Calculated properties

formula  space group  theory  conventional cell volume (hexagonal axes, 30 atoms) [Å³]  volume per atom [Å³]
CoNiC2O6  R-3, No. 148  GGA-PBE  281.4  9.379